Computed values

CsHgSbCl6 (P312) by r2SCAN+rVV10 shifted to the HSE06 gap → refractive index at 589 nm (across c) 1.92, refractive index at 589 nm (along c) 1.90
monoclinic MgGa2TeS6 (C2/c) by r2SCAN shifted to the HSE06 gap → refractive index at 589 nm (along b) 3.02, refractive index at 589 nm (nearly perpendicular to the bc plane) 3.15, refractive index at 589 nm (at 6° from c) 3.23
triclinic NaHg2MnCl8 (P-1) by r2SCAN+U+rVV10 shifted to the HSE06 gap → refractive index at 589 nm (at 42° from b) 1.98, refractive index at 589 nm (at 31° from c) 2.18, refractive index at 589 nm (at 28° from a) 2.25
triclinic RbOsH2Cl8 (P-1) by r2SCAN+rVV10 shifted to the HSE06 gap → refractive index at 589 nm (at 41° from b) 2.16, refractive index at 589 nm (at 35° from c) 2.23, refractive index at 589 nm (at 20° from a) 2.36
monoclinic C14H12BrNO2 (Pc) by r2SCAN+rVV10 shifted to the HSE06 gap → refractive index at 589 nm (at 5° from c) 1.99, refractive index at 589 nm (along b) 2.02, refractive index at 589 nm (nearly perpendicular to the bc plane) 2.15
BaGaNbO5 (C2/c) by r2SCAN shifted to the HSE06 gap → refractive index at 589 nm (at 7° from a) 2.05, refractive index at 589 nm (along b) 2.06, refractive index at 589 nm (nearly perpendicular to the ab plane) 2.10
RbPuO(AsO4) (C2/c) by r2SCAN shifted to the HSE06 gap → refractive index at 589 nm (perpendicular to the bc plane) 1.75, refractive index at 589 nm (along b) 1.80, refractive index at 589 nm (along c) 2.16
orthorhombic LuSeAt (Pmmn) by r2SCAN+rVV10 shifted to the HSE06 gap → refractive index at 589 nm (along a) 2.63, refractive index at 589 nm (along b) 2.54, refractive index at 589 nm (along c) 2.47
monoclinic Ba2Sr5B4S13 (C2/c) by r2SCAN shifted to the HSE06 gap → refractive index at 589 nm (at 22° from c) 2.20, refractive index at 589 nm (at 22° from a) 2.20, refractive index at 589 nm (along b) 2.26
tetragonal Fr2CaH4 (I4/mmm) by r2SCAN shifted to the HSE06 gap → refractive index at 589 nm (across c) 1.85, refractive index at 589 nm (along c) 1.84
monoclinic Mg3(BO3)(OH)2F (Pm) by r2SCAN shifted to the HSE06 gap → refractive index at 589 nm (along b) 1.54, refractive index at 589 nm (at 59° from c) 1.57, refractive index at 589 nm (at 30° from a) 1.58
monoclinic Gd2TiO5 (P2_1/c) by r2SCAN shifted to the HSE06 gap → refractive index at 589 nm (at 31° from c) 1.95, refractive index at 589 nm (at 39° from a) 2.04, refractive index at 589 nm (along b) 2.06
Ba4SbAsO (I4mm) by r2SCAN+rVV10 shifted to the HSE06 gap → refractive index at 589 nm (across c) 3.11, refractive index at 589 nm (along c) 3.55
monoclinic Na2PaNpO6 (P2_1/c) by r2SCAN shifted to the HSE06 gap → refractive index at 589 nm (at 58° from a) 2.00, refractive index at 589 nm (at 24° from c) 2.05, refractive index at 589 nm (along b) 2.06
orthorhombic Mg2ScPN4 (Pmn2_1) by r2SCAN shifted to the HSE06 gap → refractive index at 589 nm (along a) 2.17, refractive index at 589 nm (along b) 2.15, refractive index at 589 nm (along c) 2.18
orthorhombic Cd2SnAs4 (Pnma) by r2SCAN+rVV10 shifted to the HSE06 gap → refractive index at 589 nm (along a) 4.19, refractive index at 589 nm (along b) 3.89, refractive index at 589 nm (along c) 4.39